Computed values

At the hybrid DFT (HSE06) level, C_N–H_i in h-BN (remark: C_N–H_i(-2) is lower with its parts further apart) shows a binding energy (Fermi level at the conduction band minimum, positive = bound) of -0.74 eV.

According to r2SCAN+rVV10, C16H28N2O5S [P1] has a minimum H–N interatomic distance of 1.02 angstrom, a minimum C–H interatomic distance of 1.09 angstrom, a minimum C–N interatomic distance of 1.15 angstrom, a minimum C–O interatomic distance of 1.41 angstrom, a smallest carbon–carbon separation d_min of 1.45 angstrom and a minimum O–S interatomic distance of 1.49 angstrom.

According to DFT (r2SCAN), Eu2SiO3Cl2 [I4/m] has an average Bader volume of Eu of 19.2 Å3, an average Bader volume of Si of 2.8 Å3, an average Bader volume of O of 15.3 Å3 and an average Bader volume of Cl of 29.9 Å3.

According to DFT (r2SCAN), ScZrCo4 [F-43m] has an imaginary part of the interband dielectric function at 0.5 eV of 50, an imaginary part of the interband dielectric function at 0.75 eV of 51, an imaginary part of the interband dielectric function at 1 eV of 53, an imaginary part of the interband dielectric function at 1.25 eV of 45, an imaginary part of the interband dielectric function at 1.5 eV of 35 and an imaginary part of the interband dielectric function at 2 eV of 27.

According to hybrid DFT (HSE06), the (91-1) surface of monoclinic Cr5KS8 [#12] (CrS3 (out of Cr5KS8) termination above KCr4S5 (out of Cr5KS8) and Cr5KS8, from the bulk band edges) has a VBM depth below vacuum of 5.82 eV.

At the r2SCAN with HSE06 band edges level, the point defect C_O in orthorhombic Sr2GeO4 [#33] (Wyckoff position 4a (0.14, 0.33, 0.61)) shows an E(+4/+3) - E_VBM of 2.30 eV, an E_CBM - E(+4/+3) of 3.17 eV, an E(−1/−2) - E_VBM of 4.03 eV and an E_CBM - E(−1/−2) of 1.45 eV.

At the DFT (r2SCAN) level, tetragonal Al3AuPd2 [#123] shows an atomic volume of 14.8 Å3/atom.

At the DFT (r2SCAN) level, monoclinic GaPtMg3 [#14] shows a plasma frequency ωp of 4.61 eV, a square root of the mean-square Fermi velocity of 6.67 ×10⁵ m/s, a product of resistivity and mean free path of 16.6 ×10⁻¹⁶ Ω m², a lowest Drude plasma frequency of 4.24 eV, a max. plasma freq. of 4.96 eV and a resistivity scaling figure of merit ρλ for the best axis of 14.6 ×10⁻¹⁶ Ω m².